First-principles data

Crystal; Symmetry; Method; Result
Ag₅PS₄Cl₂; Amm2, no. 38; PET-MAD-S 1.6 (machine-learned potential); unit cell volume (24 atoms) 517.0 Å³
Cs₂Na₂STe; P4mm, no. 99; PET-OMat-S (machine-learned potential); "unit cell volume 217.6 Å³; number of atoms in the cell 6; volume per atom 36.26 Å³"
GaSbO₃; R3̄, no. 148; r2SCAN+rVV10; unit cell volume (hexagonal axes, Z = 6) 439.5 Å³
LiZrRhPb; F-43m; DFT-LDA; "conventional cell volume 265.0 Å³; number of atoms in the cell 16; volume per atom 16.56 Å³"
GdIr₂Ga₂; I4/mmm, no. 139; OFR2; "unit-cell volume 176.1 Å³; number of atoms in the cell 10"
SrAgSF; Ibca, no. 73; r2SCAN meta-GGA; volume of the conventional unit cell (Z = 8) 614.4 Å³
HfPtO₄; I4₁md, no. 109; SevenNet-l3i5 (machine-learned potential); volume of the unit cell (24 atoms) 291.3 Å³
SrTeWO₆; P3, no. 143; HSE06 hybrid DFT; "volume of the unit cell (Z = 1) 138.6 Å³; volume per atom 15.40 Å³"
Ba₃Al₂As₄; Pnma, no. 62; r2SCAN+rVV10; cell volume V (Z = 4) 1043 Å³
RbScTiO₄; I4mm, no. 107; DFT (PBEsol); "conventional cell volume 208.4 Å³; number of atoms in the cell 14"
Ag₂SbAsS₄; P1, no. 1; r2SCAN+rVV10; unit cell volume (8 atoms) 173.2 Å³
Mo₄CrAlN₂; P6̄m2, no. 187; r2SCAN meta-GGA; "conventional cell volume (Z = 1) 100.1 Å³; volume per atom 12.51 Å³"